According to r²SCAN+rVV10 with HSE06 band edges, F on the Te site in NaPrTe<sub>2</sub> [Fd-3m] (remark: 4f levels left out) has a charge-state transition level (1+/0) referenced to the VBM of 1.60 eV and a charge-state transition level (1+/0) under the CBM of 0.02 eV.
At the r²SCAN with hybrid band edges level, amorphous Ti0.6Si0.4O2 on SiGe (remark: a learned potential made the glass; this method failed its lab check) shows an electron tunneling barrier of 1.053 eV and a hole tunneling barrier of 4.185 eV.
At the r2SCAN level, Ag<sub>2</sub>HgGeTeS<sub>3</sub> [Cm] shows a Fröhlich α for holes of 1.2 and an electron Fröhlich coupling constant of 0.45.
At the r²SCAN+rVV10 level, Cs<sub>3</sub>KAu<sub>2</sub>Sb<sub>2</sub> [Pm] shows a principal EFG component V<sub>zz</sub> at the K site of 0.115 ×10²¹ V/m², a η<sub>Q</sub>(K) of 0.12, a magnitude of C<sub>Q</sub>(K) of 0.168 MHz and a frequency of the uppermost K NQR line of 0.084 MHz.
At the r²SCAN with the coupling to phonons level, Li<sub>3</sub>MgPd<sub>2</sub>H<sub>12</sub> [P-4m2] (spin-orbit: if heavy) shows a Sommerfeld coefficient γ (r2SCAN, SOC-corrected where applicable) of 6.92 mJ/(mol K²).
At the r²SCAN+rVV10 level, Na3MnPu2Se6 [C2/m] shows an electronic DOS at the Fermi energy of 0.29 per eV per atom.
According to r²SCANh+SOC, Ge2Sb2Se5 [R3m] has a calculated energy band gap of 0.15 eV.
According to r²SCAN+rVV10, C9H16B10O [P-1] has a calculated energy band gap of 4.00 eV.
At the PBE0 level, Rh2O3(II)-type In<sub>2</sub>O<sub>3</sub> ((001) plane strained biaxially by +4.5%, remaining dimensions unchanged) shows a calculated lowest direct bandgap of 2.596 eV. Measurements on unstrained In2O3 (cubic, Ia-3) find a band gap of 2.8 eV.
According to r2SCAN, Sr<sub>2</sub>Fe<sub>3</sub>O<sub>5</sub> [Cmmm] (using the Sr<sub>2</sub>Cu<sub>3</sub>O<sub>5</sub> cell parameters) has a calculated energy band gap of 0.00 eV.
At the r2SCAN level, VCoRu<sub>2</sub> [P4/mmm] shows a stiffness coefficient c<sub>11</sub> of 369 GPa, a stiffness coefficient c<sub>12</sub> of 190 GPa, a stiffness coefficient c<sub>13</sub> of 221 GPa, a stiffness coefficient c<sub>33</sub> of 363 GPa, a stiffness coefficient c<sub>44</sub> of 184 GPa and a stiffness coefficient c<sub>66</sub> of 185 GPa.
According to BEEF-vdW, BaCuSn (100) [P4/nmm] (11.7 Å thin film) (remark: doubtful) has a near-Fermi-level density of states (DOS, window half-width ≈ 0.2 eV) of 0.572 states/eV per atom.
According to r2SCAN, Sr2Np2O7 [P21/m] has a shortest Np–O bond length of 1.94 Å and a shortest Sr–O bond length of 2.49 Å.
At the PBEsol level, a (101) slab of Ag2BeI4 [I-42m] (11.2 Å thick film) shows a surface energy σ of 0.11 J m⁻².
According to HSE06 + spin-orbit coupling, holes in CaGaAlSe<sub>4</sub> [P4/nbm] has a maximum power factor divided by relaxation time at 300 K of 15 ×10¹⁰ W/(m K² s), a maximum power factor divided by relaxation time at 600 K of 29 ×10¹⁰ W/(m K² s) and a maximum power factor divided by relaxation time at 900 K of 42 ×10¹⁰ W/(m K² s).
According to PBEsol, AgZn<sub>2</sub>GaS<sub>4</sub> [I-42m] has an average electron effective mass of 0.15 m₀.
According to r²SCAN+rVV10, Rb4US5 [I4/m] has a hull distance of 44 meV/atom, a cohesive energy of 3.93 eV/atom, a calculated density of 3.21 g/cm³ and a SOC-corrected formation energy of -1.476 eV/atom.
At the PBEsol level, In2Si2S3O3 [P1] (+2% uniaxial strain along [001], other dimensions held) shows a lowest zone-center optical phonon frequency (negative if imaginary) of 58.01 cm⁻¹.
According to r²SCAN+rVV10, Nd<sub>4</sub>S<sub>3</sub>Br<sub>6</sub> [C2/c] has an E<sub>f</sub> of -2.28 eV/atom.
At the r²SCAN+rVV10 level, PtSbTe [Pmn2<sub>1</sub>] shows a G of 30.9 GPa, a Young's modulus (Y) of 84.3 GPa, a Poisson's ratio (μ) of 0.37, a calculated density of 9.94 g/cm³, an incompressibility K of 105 GPa and a universal anisotropic index of 0.59.
At the HSE06 level, Ni<sub>3</sub>Pt<sub>4</sub>Cu [P4/mmm] (at p = 10 GPa) shows a net spin moment of 0.57 μ_B/atom.
At the r²SCAN+rVV10 level, SrYO [C2/m] shows a calculated energy band gap of 0.00 eV.
At the r2SCAN level, Sr<sub>3</sub>SiO [Pnma] shows a Fröhlich α for holes of 0.52 and an electron Fröhlich coupling constant of 0.45.
At the HSE06 + spin-orbit coupling level, electrons in orthorhombic LaTaO<sub>4</sub> shows an absolute Seebeck coefficient S(T = 300 K) at doping level N = 1e+18 cm⁻³ of -582 uV/K, an absolute Seebeck coefficient S(T = 300 K) at doping level N = 1e+19 cm⁻³ of -386 uV/K, an absolute Seebeck coefficient S(T = 300 K) at doping level N = 1e+20 cm⁻³ of -210 uV/K and an absolute Seebeck coefficient S(T = 300 K) at doping level N = 1e+21 cm⁻³ of -91 uV/K.
According to r2SCAN, LaPtAlN [P4/nmm] has a reflectance at a wavelength of 450 nm of 30 %, a reflectance at a wavelength of 550 nm of 24 %, a reflectance at a wavelength of 633 nm of 26 % and a reflectance at a wavelength of 650 nm of 28 %.
At the r²SCAN+U level, La<sub>4</sub>MgMo<sub>2</sub>O<sub>12</sub> [P-1] shows a calculated minimum direct energy gap of 1.54 eV.
According to r2SCAN, LaMg<sub>8</sub>Ni<sub>4</sub> [I4/mmm] has a principal EFG component V<sub>zz</sub> at the La site of 6.23 ×10²¹ V/m², a η<sub>Q</sub>(La) of 0.00, a magnitude of C<sub>Q</sub>(La) of 31.0 MHz, a frequency of the uppermost La NQR line of 6.65 MHz, a principal EFG component V<sub>zz</sub> at the Ni site of -3.15 ×10²¹ V/m² and a η<sub>Q</sub>(Ni) of 0.57.
According to r2SCAN, NaSm2CuS4 [Cmcm] has an atomic volume of 22.8 Å³ per atom.
According to r²SCAN shifted to the HSE06 gap + spin-orbit coupling, Na<sub>2</sub>BiInCl<sub>6</sub> [R3] has a n<sub>⊥c</sub> (λ = 589 nm) of 2.10 and a real part of the refractive index for E ∥ c at 589 nm of 2.11.
At the r2SCAN level, Sr<sub>5</sub>(O<sub>2</sub>)(PO<sub>4</sub>)<sub>3</sub> [P6<sub>3</sub>/m] shows an electron occupation of the 3p subshell per phosphorus atom of 1.0, an occupied P 3p band center relative to the Fermi level of -5.91 eV, an electron occupation of the 2p subshell per oxygen atom of 5.0 and an occupied O 2p band center relative to the Fermi level of -3.72 eV.
According to r2SCAN, NiSi<sub>3</sub>P<sub>2</sub> [P1] has a G of 88.5 GPa, a Young's modulus (Y) of 213 GPa, a Poisson's ratio (μ) of 0.20, a calculated density of 3.62 g/cm³, an incompressibility K of 118 GPa and a universal anisotropic index of 0.73.
According to r2SCAN, ordered In<sub>1.5</sub>Ga<sub>0.5</sub>F<sub>3</sub> [Fm-3m] has a hydrostatic pressure coefficient of the energy gap of -99.1 meV/GPa, a calculated V(dE_g/dV) of 4.45 eV, a calculated slope of the minimum direct gap vs. ln(V/V<sub>0</sub>) of 4.45 eV and an incompressibility K of 44.9 GPa.